First-principles data

Crystal, Symmetry, Method, Unscreened Drude ħω_p [eV], Lowest plasmon frequency [eV], Plasmonic figure of merit −ε′/ε″ at 633 nm, Solar absorptivity of the opaque material [%], Light transmittance τ_v of a 10 nm layer [%], Average interband dielectric loss factor ε″ over the 800–2500 nm band
Mg2IrPt, "Fm-3m, #225", DFT (r2SCAN), 7.08, 16.22, 0.76, 29, 27, 24